Calculated properties

According to r²SCAN with HSE06 band edges, a gallium-on-silicon substitution in sinoite (disilicon dinitride oxide) (remark: further charges may be stable) has a PL band width W(300 K) for electron capture by the 0 state of 0.73 eV.
At the r2SCAN level, tetragonal NaNpF4 (I41/amd, No. 141) shows a nearest-neighbour Np–F distance of 2.40 angstrom and a nearest-neighbour Na–F distance of 2.45 angstrom.
At the HLE17 level, a (110)-oriented film of PdNiCu4 (~9 Å thick) shows an E_vac − E_F of 5.08 eV.
At the r2SCAN level, orthorhombic Ba3In9Bi2 (Immm, No. 71) shows a real part ε_1 of the complex permittivity for 633 nm light of -5.5 and an imaginary dielectric function ε_2(633 nm) of 22.
At the r2SCAN level, monoclinic CaCu2F6 (C2/m, No. 12) (remark: without LO-TO splitting) shows a highest optical phonon frequency at Γ of 510 1/cm.
At the HSE06+D3 level, Xe (P63/mmc) (at 4 GPa) shows a volumetric change of -40.43 %.
According to PBEsol, tetragonal Fe4Ir (I4/m, No. 87) (+2.4% (100) biaxial strain, out-of-plane dimension fixed) has a net spin moment of 2.16 μ_B/atom.
According to r2SCAN, monoclinic Nb10Mo (C2/m, No. 12) has an optical reflectivity R at 450 nm of 58 %, an optical reflectivity R at 550 nm of 57 %, an optical reflectivity R at 633 nm of 59 % and an optical reflectivity R at 650 nm of 59 %.
At the r2SCAN level, monoclinic BeGePSb (Cc, No. 9) shows a conduction-band effective mass of 0.30 m_e.
According to r²SCAN+rVV10, orthorhombic RbCeTeCl2 (Cmcm, No. 63) has a nearest-neighbour Ce–Cl distance of 2.71 angstrom, a nearest-neighbour Ce–Te distance of 3.23 angstrom and a nearest-neighbour Rb–Cl distance of 3.24 angstrom.
At the r2SCAN level, cubic Ba2TiSnO6 (Fm-3m, No. 225) shows an average second-order on-site IFC of Ba atoms of 126 N/m, an average second-order on-site IFC of Ti atoms of 282 N/m, an average second-order on-site IFC of Sn atoms of 388 N/m and an average second-order on-site IFC of O atoms of 163 N/m.
According to r²SCAN + spin-orbit coupling, monoclinic ordered Ba0.5Sr0.25Ca0.25Te (P2/m, No. 10) has a σ/τ at zero doping and T = 900 K of 0.00029 ×10¹⁸ per Ω m s.